Computed values

EAM (force field) predicts that Co4Ni3Pt [P2/m] has a cell volume (8 atoms) of 91.02 Å³ and a volume per atom of 11.38 Å³.
AM05 gives Cu2AlGaO4 [P-6m2] a cell volume V (16 atoms) of 167.2 Å³.
DFT-r2SCAN gives RbLi2AlF6 [R-3] a unit cell volume (hexagonal axes) of 414.9 Å³ and a number of atoms in the cell of 30.
DFT-r2SCAN gives BaMgZn [P4/nmm] a unit cell volume of 190.5 Å³, a number of formula units Z of 2 and a volume per atom of 31.74 Å³.
PET-OMat-S (machine-learned potential) predicts that Nb2MoSi [P42/mmc] has a conventional cell volume (8 atoms) of 128.8 Å³.
DFT-r2SCAN predicts that Pr2GaAl2Ge [Pmm2] has a unit cell volume of 139.8 Å³, a number of formula units Z of 1 and a volume per atom of 23.30 Å³.
SevenNet-0 (machine-learned potential) predicts that TiNbSi4 [Amm2] has a unit-cell volume of 178.0 Å³ and a number of atoms in the cell of 12.
PBEsol+SOC gives Sc2In2As3N [I4/mmm] a volume of the conventional unit cell of 309.9 Å³ and a number of atoms in the cell of 16.
MACE-MPA-0 (machine-learned potential) gives RbZnAuTe2 [Cmme] a unit cell volume (20 atoms) of 702.7 Å³.
r2SCAN+rVV10 gives Zr2NiP2 [P63/mmc] a conventional cell volume of 159.4 Å³ and a number of atoms in the cell of 10.
DFT-PBEsol gives Ir6Cu3Mg2Zn [Cmm2] (remark: doubtful: it relaxed to a cell whose proportions differ from the given one's by over 8%) a cell volume V of 333.1 Å³ and a number of atoms in the cell of 24.
PET-MAD-S 1.6+D3(BJ) (machine-learned potential) gives Mg2Cd3SSe4 [Imm2] a conventional cell volume of 532.1 Å³, a number of atoms in the cell of 20 and a volume per atom of 26.61 Å³.
DFT (LDA) predicts that TiMoN2 [P-6m2] has a volume of the unit cell (Z = 1) of 37.99 Å³.
WC predicts that ZrNbCN [P4/mmm] has a unit cell volume of 45.98 Å³ and a number of formula units Z of 1.
PET-OMAD-S (machine-learned potential) predicts that Hf3ZrRu4 [Fmmm] has a unit cell volume of 1061 Å³, a number of formula units Z of 8 and a volume per atom of 16.58 Å³.
DFT-PBEsol gives LaPdPtGe2 [I-4m2] a cell volume V (10 atoms) of 190.6 Å³.
r2SCAN+rVV10 gives yttrium monotelluride [P63/mmc] a cell volume V (8 atoms) of 232.1 Å³ and a volume per atom of 29.01 Å³.
DFT-r2SCAN predicts that KNaCaMg5Si8O22F2 [C2] has a cell volume V (Z = 2) of 912.8 Å³.
EAM (force field) predicts that Ti2CuAl [P4/mmm] has a conventional cell volume of 64.08 Å³, a number of atoms in the cell of 4 and a volume per atom of 16.02 Å³.
PET-MAD-S 1.6 (machine-learned potential) gives AgCuCoSn [Pmm2] a cell volume (8 atoms) of 119.8 Å³.
GAM predicts that B1 gallium(III) phosphide has a unit cell volume (8 atoms) of 136.6 Å³.
r2SCAN+D3(BJ)-ATM predicts that lutetium hafnate pyrochlore has a cell volume (88 atoms) of 1107 Å³.
DFT-PBEsol predicts that Na7NbO6 [R3] has a cell volume (hexagonal axes, Z = 3) of 546.7 Å³ and a volume per atom of 13.02 Å³.
DFT-HSE06 gives Sr2PbO4 [I4/mmm] a volume of the conventional unit cell of 225.9 Å³ and a number of atoms in the cell of 14.